With DFT-r2SCAN, we obtain for monoclinic calcium gold silicide Ca2AuSi (P21/m) a wavelength (dip in reflectance) of 400 nm and a reflectance (dip in reflectance) of 36 %.

Calculations on orthorhombic nickel palladium telluride NiPd2Te2 (Ibam) with DFT-r2SCAN yield a shear modulus of 27 GPa and a Young's modulus of 75 GPa.

Calculations on C16 Zr2Ni (I4/mcm) with DFT-r2SCAN yield a field gradient Vzz (Zr) of -8.22 ×10²¹ V/m², a field gradient's asymmetry (Zr) of 0.48, a quadrupole coupling size (Zr) of 35.0 MHz, a highest NQR line (Zr) of 10.1 MHz, a field gradient Vzz (Ni) of -0.05 ×10²¹ V/m² and a field gradient's asymmetry (Ni) of 0.00.

With DFT-r2SCAN, we obtain for orthorhombic neodymium niobium oxide Nd3NbO7 (Pnma) (at 600 K) a frequency below which heat is carried (50%) of 57 cm-1 and a frequency below which heat is carried (90%) of 316 cm-1.

With HSE06 + spin-orbit coupling, we obtain for holes in MgHg3S4 (P-43m) a Seebeck coefficient at 600 K (doping 1e+18 per cm³) of 702 μV/K, a Seebeck coefficient at 600 K (doping 1e+19 per cm³) of 504 μV/K, a Seebeck coefficient at 600 K (doping 1e+20 per cm³) of 307 μV/K and a Seebeck coefficient at 600 K (doping 1e+21 per cm³) of 129 μV/K.

Calculations on electrons in wurtzite CdS (P63mc) with HSE06 + spin-orbit coupling yield a Seebeck coefficient at 600 K (doping 1e+18 per cm³) of -362 μV/K, a Seebeck coefficient at 600 K (doping 1e+19 per cm³) of -177 μV/K and a Seebeck coefficient at 600 K (doping 1e+20 per cm³) of -55 μV/K.

Calculations on the point defect H_i in hexagonal gallium tantalum nitride GaTaN2 (P63/mmc) with DFT-r2SCAN (remark: sensitive to the k-mesh) yield a binding energy of one added H atom of -0.84 eV.

Calculations on the (100) tetragonal copper zirconium phosphide CuZrP2 surface (P4/nmm) (8.9 Å film) with DFT-PBEsol yield a surface energy of 1.59 J/m².

With DFT-HSE06, we obtain for the Ga_Ge–Si_Ge center in diamond-cubic germanium a net spin moment (charge -1) of 0 μB.

With DFT-r2SCAN, we obtain for the (100) A15 Nb3Te surface (terminated by half a plane of Nb, with Nb2Te beneath) a tensile surface stress averaged over directions of 1.4 N/m.

With DFT-r2SCAN, we obtain for orthorhombic gallium silicide Ga5Si (Cmce) a density of 5.41 g/cm³, an energy above competing phases of 50 meV/atom, a cohesive energy of 3.09 eV/atom and a states at Fermi level of 0.15 per eV per atom.

With DFT-r2SCAN, we obtain for trigonal hafnium silver boride HfAgB (P-3m1) a nearest neighbours (B–B) of 1.81 Å, a nearest neighbours (Hf–B) of 2.47 Å and a nearest neighbours (Ag–Ag) of 2.90 Å.